Computed values

V3Ir2Pt [Imma] | r2SCAN | saturation magnetic polarisation J_s 0.034 T | spin polarization ratio at the Fermi level -11 %
Ra2InZrO6 [Fm-3m] | r2SCAN | saturation magnetic polarisation J_s 0.075 T | spin polarization ratio at the Fermi level -100 %
RaPa2S5 [I4/mcm] | r2SCAN+rVV10 | saturation magnetic polarisation J_s 0.12 T | spin polarization ratio at the Fermi level 93 %
C6H10Cl4CuN8 [P21/c] | r2SCAN+rVV10 | saturation magnetic polarisation J_s 0.036 T
La3PuO7 [Cmcm] | r2SCAN+U | saturation magnetic polarisation J_s 0.20 T
Zn2Mn3O8 [C2/m] | r2SCAN+U | saturation magnetic polarisation J_s 0.79 T
Zr3Fe3N [Fd-3m] | r2SCAN | saturation magnetic polarisation J_s 0.61 T | spin polarization ratio at the Fermi level -40 %
CuNb2O6 [C2] | r2SCAN | saturation magnetic polarisation J_s 0.12 T
Mn3Pd4Pt [Cmmm] | r2SCAN | saturation magnetic polarisation J_s 0.40 T | spin polarization ratio at the Fermi level 0.0 %
Tl4AgPu3S8 [R-3m] | r2SCAN+rVV10 | saturation magnetic polarisation J_s 0.37 T | spin polarization ratio at the Fermi level 100 %
TaVO4 [I41md] | r2SCAN+U | saturation magnetic polarisation J_s 0.35 T
RbUTe2Cl [P21/m] | r2SCAN+rVV10 | saturation magnetic polarisation J_s 0.12 T
Li2AgNp3S8 [R3m] | r2SCAN | saturation magnetic polarisation J_s 0.28 T
CeYSe3 [Cmcm] | r2SCAN+rVV10 | saturation magnetic polarisation J_s 0.086 T
Ba2Sr3Zn4 [P21/c] | r2SCAN | saturation magnetic polarisation J_s 0.010 T
Fe7Co [C2/m] | r2SCAN | saturation magnetic polarisation J_s 2.55 T | spin polarization ratio at the Fermi level -60 %
ScMn3Ni8 [P3m1] | r2SCAN | saturation magnetic polarisation J_s 1.25 T | spin polarization ratio at the Fermi level -62 %
Mn2RhS6 [C2/m] | r2SCAN+rVV10 | saturation magnetic polarisation J_s 0.37 T | spin polarization ratio at the Fermi level 37 %
Li3Mn(PO4)2 [C2/c] | r2SCAN+U | saturation magnetic polarisation J_s 0.34 T
Rb2BaOsO4 [I-4] | r2SCAN | saturation magnetic polarisation J_s 0.15 T
FeCo4Ga [C2/m] | r2SCAN | saturation magnetic polarisation J_s 1.67 T | spin polarization ratio at the Fermi level -57 %
Ba8In2Ga [C2/m] | r2SCAN | saturation magnetic polarisation J_s 0.025 T | spin polarization ratio at the Fermi level 81 %
Fe3Pd2 [P4/mmm] | r2SCAN | saturation magnetic polarisation J_s 1.71 T | spin polarization ratio at the Fermi level -63 %
Sr5Ag2 [C2/c] | r2SCAN | saturation magnetic polarisation J_s 0.009 T | spin polarization ratio at the Fermi level -2 %